First-principles data

At the r²SCAN shifted to the HSE06 gap level, Cs₃TiOF₅ in I4mm, #107 shows a direct-transition absorption onset at α = 1 × 10⁴ cm⁻¹ of 6.24 eV, a calculated excess of the optical onset over the energy gap of 0.08 eV, a direct-transition absorption onset at α = 10 × 10⁴ cm⁻¹ of 6.97 eV, a 589 nm absorption coefficient due to k-conserving transitions of 0.00 per μm and an ideal solar cell efficiency for a 0.5 μm thick absorber with direct absorption only of 0.0 %.
According to DFT-LDA, C₂H₂N₆O₄ in P2₁/c, #14 (at 2 gigapascals) (remark: doubtful) has a harmonic average of the effective mass of holes over crystal directions of 5.689 m0.
According to evGW0 from r²SCAN, ZnTiMoO₆ in Pbcn, #60 has a minimum direct band gap (evGW0) of 4.26 eV.
According to r²SCAN+DMFT at 600 K with a fixed double counting, Fe6AlSn in P-6m2 (double counting: fixed, bands: r2scan, kelvin: 600) has a spectral weight on magnetic ions normalised to the total at the poorer edge of the DMFT energy gap, assigned 0 if there is no gap or a broad band sets it of 0.00 % and a site-averaged persistent magnetic moment μ_Fe in DMFT of 1.59 μ_B.
According to r²SCAN+rVV10, Fr₂PtH₂ in I4/mmm, #139 has an average volume per atom of 26.4 Å3/atom.
According to r²SCAN+rVV10, Tl₃Tb₂SbSe₆ in C2/m, #12 has a hole effective mass m_h* at 7° from [001] of 0.28 m0, a hole eff. mass (7° from bc-plane normal) of 0.49 m0 and an effective mass of holes in the b direction of 0.54 m0.
According to r2SCAN meta-GGA, Ba₃GaSb₂O₉ in P3̄m1, #164 has an average QTAIM charge of Ba of 1.59 e, an average QTAIM charge of Ga of 1.96 e, an average QTAIM charge of Sb of 2.73 e and an average QTAIM charge of O of -1.35 e.
At the PET-OMAD-S+D3(BJ) (machine-learned potential) level, Zn₅Se₄Te in I4̄m2, #119 (under biaxial strain of -2% in the (100) plane) shows a lowest zone-centre optic mode frequency (negative when imaginary) of 40.50 cm-1.
According to r2SCAN meta-GGA, the (011̄2) surface plane of calcite-type scandium borate (half a plane of O termination above half a plane of BO, half a plane of O and Sc, from the bulk band edges) has a surface electron affinity of 3.54 eV.
At the DFT (PBEsol) level, TiAu₄ in I4/m, #87 shows a lowest zone-centre optic mode frequency (negative when imaginary) of 72.36 cm-1.
At the r²SCAN+rVV10 level, C6H4BrHgNO2 in C2/c shows an E_hull of 246 meV/atom, a cohesive energy E_c of 4.83 eV/atom, a crystallographic density D_x of 3.65 g/cc and a DFT+SOC formation energy of -0.278 eV/atom.
According to HSE06 + SOC, SbAsTe₃ in C2/m, #12 has an electrical conductivity per relaxation time σ/τ of the undoped material at 300 K of 0.0034 ×10¹⁸ per Ω m s, an electrical conductivity per relaxation time σ/τ of the undoped material at 600 K of 0.27 ×10¹⁸ per Ω m s and an electrical conductivity per relaxation time σ/τ of the undoped material at 900 K of 1.5 ×10¹⁸ per Ω m s.